Q: What does DFT (r2SCAN) give for SnNiMg (space group P4/nmm)?
A: The reflectivity at 450 nm is 40 %, the reflectivity at 550 nm is 31 %, the reflectivity at 633 nm is 48 % and the reflectivity at 650 nm is 51 %.

Q: What does DFT (r2SCAN) give for Al2GaPtBa2 (space group P4mm)?
A: The reflectivity at 450 nm is 54 %, the reflectivity at 550 nm is 57 %, the reflectivity at 633 nm is 61 % and the reflectivity at 650 nm is 62 %.

Q: What does DFT (r2SCAN) give for PtRhMo (space group Imm2)?
A: The reflectivity at 450 nm is 70 %, the reflectivity at 550 nm is 66 %, the reflectivity at 633 nm is 66 % and the reflectivity at 650 nm is 66 %.

Task: estimate the DFT (r2SCAN) result for Sc4AsSe2 (space group Cmcm).
Answer: reflectivity at 450 nm 32 %, reflectivity at 550 nm 42 %, reflectivity at 633 nm 42 % and reflectivity at 650 nm 43 %